| Formula | Space group | Theory | Film's extinction coefficient k at 193 nm | Film's refractive index n at 193 nm |
|---|---|---|---|---|
| NaCu3Te2 | R-3m | r2SCAN with the gap of HSE06, with independent particles | 2.25 | 1.93 |